Simulation summary

HfZrO4 [Pc], Sr on Hf's site next to Y on Zr's site, an ordered alloy by PBE0 (remark: the host may rearrange around Sr_Hf–Y_Zr(+1); the host may rearrange around Sr_Hf(+2)) -> binding energy (positive if they attract) (Sr_Hf(+2) + Y_Zr(-1) → Sr_Hf–Y_Zr(+1)) 0.31 eV
wurtzite GaN, (C_N + H_i) complex by HSE06 (remark: the host may rearrange around C_N(+3)) -> binding energy (positive if they attract) (Fermi level at the valence band's top) 0.15 eV
ferroelectric orthorhombic HfO2, (N_O + Si_Hf) complex by r2SCAN (remark: N_O–Si_Hf(+4) has rearranged away from the named sites) -> binding energy (positive if they attract) (N_O(+3) + Si_Hf(+1) → N_O–Si_Hf(+4)) 2.67 eV
β-Ga2O3 [C2/m, No. 12], (Al_Ga + Ge_Ga) complex by HSE06 -> binding energy (positive if they attract) (Fermi level at the host's own trapped hole's level) 0.01 eV, binding energy (positive if they attract) (Fermi level at mid-gap) 0.01 eV, binding energy (positive if they attract) (Fermi level at the conduction band's bottom) 0.01 eV, binding energy (positive if they attract) (between neutral defects) 0.01 eV